DFT-r2SCAN run on YAl11 [#141] finished: electron occupation of the 4d subshell per yttrium atom = 2.0, barycentre of the filled part of the Y 4d band referenced to the Fermi energy = -2.32 eV, electron occupation of the 3p subshell per aluminum atom = 2.1, barycentre of the filled part of the Al 3p band referenced to the Fermi energy = -4.27 eV
DFT-r2SCAN run on aluminum yttrium silicon tantalum oxide glass (Al0.43Y0.27Si0.16Ta0.14O1.72) (remark: a learned potential made the glass) finished: formation energy = -3.250 eV atom⁻¹
DFT-PBEsol run on ordered PbS0.5Se0.5 [#141] (remark: without LO-TO splitting) finished: top zone-centre optical mode = 178 cm^-1
DFT-r2SCAN run on pyrochlore bismuth ruthenate finished: largest atomic magnetic moment = 0.97 μB, saturation magnetization = 0.00 T, absolute value of the spin polarization at E_F = 0.00 %, lowest energy among non-FM spin configurations, referenced to FM = -78 meV per magnetic atom
DFT-r2SCAN run on half-Heusler MgPtSb [F-43m] finished: pressure derivative of the highest mode frequency = 4.5 cm-1/GPa, mode Grüneisen parameter γ of the highest optical phonon = 1.96, min. Grüneisen γ (modes ≥ 50 cm-1) = 1.96, bulk modulus of elasticity = 105 GPa
DFT-PBEsol run on Al5N3O3 [#25] (remark: doubtful) finished: electron band mass = 0.52 m_0
DFT-HSE06 run on baddeleyite-type hafnium oxide, Mg(Hf)-F(i) complex (remark: Mg_Hf–F_i(-1) can rearrange into a lower defect; Mg_Hf–F_i can rearrange into a lower defect; shallow levels aren't counted) finished: upper limit of the stable charge-state range = -1 e
r2SCAN+rVV10 run on CsZr6CI14 [Cmce] finished: average QTAIM charge of Cs = 0.84 e, average QTAIM charge of Zr = 1.67 e, average QTAIM charge of C = -2.49 e, average QTAIM charge of I = -0.60 e
DFT-r2SCAN run on ordered Hf0.8Ti0.2N (100) surface [#87], terminated by HfN over HfN and TiN finished: surface energy per unit area = 2.14 J/m²
mTASK run on chlorine [#64], at 2 GPa finished: calculated energy gap = 3.94 eV
DFT-HSE06 run on Cd3HgSTe3 [#6] finished: lattice parameter along the a axis = 7.395 Å, lattice parameter b = 4.516 Å, lattice parameter c = 7.835 Å, density = 6.046 g/cm3, mean nearest-neighbour (NN) spacing = 2.700 Å, lattice angle β of the conventional cell = 90.09 deg
r2SCAN+rVV10 run on K2TeAt4 [I4/mmm] finished: electron occupation of the 3p subshell per potassium atom = 6.0, normalized first moment of the occupied K 3p projected density of states about the VBM = -13.77 eV, electron occupation of the 5s subshell per tellurium atom = 2.0, normalized first moment of the occupied Te 5s projected density of states about the VBM = -10.54 eV, electron occupation of the 5p subshell per tellurium atom = 3.9, normalized first moment of the occupied Te 5p projected density of states about the VBM = -2.34 eV
r2SCAN+rVV10 run on NpSe2Cl2 [#12] finished: E_above_hull = 73 meV per atom, crystal binding energy relative to isolated atoms = 4.20 eV atom⁻¹, density = 5.54 g/cm3, energy of formation including the spin-orbit interaction = -1.595 eV atom⁻¹
r2SCAN+U run on Sr12Ti8O27 [#2] finished: band gap pressure coefficient = -27.2 meV/GPa, calculated band gap volume deformation potential = 3.70 eV, B = 136 GPa
r2SCAN+rVV10 run on CsTlSnBr6 [#149] finished: shortest Sn–Br distance = 2.62 Å, shortest Tl–Br distance = 3.29 Å, shortest Cs–Br distance = 3.56 Å
r2SCAN+rVV10 run on CrV2S6 [#13], at 600 K finished: median free path of the heat carriers = 26 nm, median group velocity of heat-carrying phonons = 2.9 km s⁻¹, median relaxation time τ of the heat carriers = 7.9 ps
DFT-r2SCAN run on LaRh(BO3)2 [#148] finished: total (electronic + ionic) dielectric constant = 13.1
DFT-r2SCAN run on Ca2Au15In2 [#166] finished: interband part of Im ε(ω) at a photon energy of 3 eV = 8.8, interband part of Im ε(ω) at a photon energy of 5 eV = 4.6
r2SCAN-L run on CaPtN [#131] finished: density of states N(E) averaged over approximately E_F ± 0.2 eV = 0.313 states/eV per atom
DFT-r2SCAN run on YHf2N3 [#164] finished: highest phonon energy ħω_max = 66 meV
DFT-PBEsol run on YNi4Ge [Cmmm] finished: softest optical mode frequency at q = 0 (negative if unstable) = 108.3 cm^-1
DFT-r2SCAN run on Ca3Ta3VN8 [#166] finished: saturation magnetization = 0.081 T, spin polarization at the Fermi level = 55 %
HSE06 + SOC run on Ba3Ga2Sb4 [#12] finished: undoped electrical conductivity normalised by relaxation time τ (third principal axis, 300 K) = 13 ×10¹⁸ per Ω m s, undoped electrical conductivity normalised by relaxation time τ (third principal axis, 600 K) = 14 ×10¹⁸ per Ω m s, undoped electrical conductivity normalised by relaxation time τ (third principal axis, 900 K) = 14 ×10¹⁸ per Ω m s
DFT-PBEsol run on TiCrNiAl [#216], -1.2% uniaxial strain along [001] finished: softest optical mode frequency at q = 0 (negative if unstable) = 216.4 cm^-1